Simulation summary

We ran r2SCAN on Ta2NbIn (P4/mmm) and found that its cell volume (Z = 1) is 74.16 Å³ and its volume per atom is 18.54 Å³. When Bi2O5 (C2/c) is calculated with r2SCAN, the cell volume is 377.2 Å³ and the number of formula units Z is 4. When Mg2CdZn2Se5 (R3m) is calculated with SevenNet-0 (machine-learned potential), the cell volume (hexagonal axes) is 785.0 Å³, the number of formula units Z is 3 and the volume per atom is 26.17 Å³. We ran PBEsol on Pd6Cu6InSn2 (C2/m) and found that its cell volume (Z = 2) is 433.5 Å³. We ran r2SCAN on Mg5 S1 Se4 (R-3m) and found that its cell volume (hexagonal axes) is 596.7 Å³, its number of atoms in the cell is 30 and its volume per atom is 19.89 Å³. When Al3 In3 N5 P1 (P3m1) is calculated with MACE-MPA-0 (machine-learned potential), the cell volume is 170.7 Å³ and the number of formula units Z is 1. When Ni2Ge (P63/mmc) is calculated with revPBE, the cell volume (6 atoms) is 73.09 Å³. We ran SevenNet-0+D3(BJ) (machine-learned potential) on karrooite (MgTi2O5) (Cmcm) and found that its cell volume is 366.7 Å³ and its number of atoms in the cell is 32. We ran r2SCAN on La2Cu2In3 (C2/m) and found that its cell volume (Z = 2) is 332.4 Å³. When La2 Pt1 Si6 (Amm2) is calculated with PBE, the cell volume is 374.6 Å³ and the number of atoms in the cell is 18. We ran PET-MAD-S 1.6+D3(BJ) (machine-learned potential) on Mo4S5Se3 (Pm) and found that its cell volume is 227.0 Å³ and its number of atoms in the cell is 12. We ran LDA on Se2 Ti1 (P4_2/mnm) and found that its cell volume is 127.3 Å³ and its number of formula units Z is 2.